Calculated properties

CuVAs$_2$S$_6$ (#1)
functional: G₀W₀@HSE06
smallest same-spin direct gap from G0W0 on top of HSE06: 1.75 eV
exchange splitting of the conduction band minimum from G0W0 on top of HSE06: 0.00 eV
QP energy gap E$_g$ from HSE06-based G0W0: 1.73 eV
valence band edge spin splitting (HSE06+G0W0): 0.00 eV